First-principles data

HSE06 run on KBa2CrCl8 (P-1) finished: largest absolute integrated magnetization in any Cr atomic sphere = 2.75 μ_B
HSE06 run on C4H10CuN2O4 (C2/m) finished: largest absolute integrated magnetization in any Cu atomic sphere = 0.73 μ_B
HSE06 run on BaCu(CO3)F2 (Pbcm) finished: largest absolute integrated magnetization in any Cu atomic sphere = 0.78 μ_B
HSE06 run on V(C4O4)F·2H2O (P21/c) finished: largest absolute integrated magnetization in any V atomic sphere = 1.51 μ_B
HSE06 run on V2O4F (Cc) finished: largest absolute integrated magnetization in any V atomic sphere = 0.71 μ_B, largest absolute integrated magnetization in any O atomic sphere = 0.11 μ_B
HSE06 run on wolframite-type MnReO4 (P2/c) finished: largest absolute integrated magnetization in any Mn atomic sphere = 4.12 μ_B, largest absolute integrated magnetization in any Re atomic sphere = 0.36 μ_B
HSE06 run on K3Na3CrBr8 (C2/m) finished: largest absolute integrated magnetization in any Cr atomic sphere = 3.61 μ_B
HSE06 run on MnGa2Cl8 (C2/m) finished: largest absolute integrated magnetization in any Mn atomic sphere = 4.51 μ_B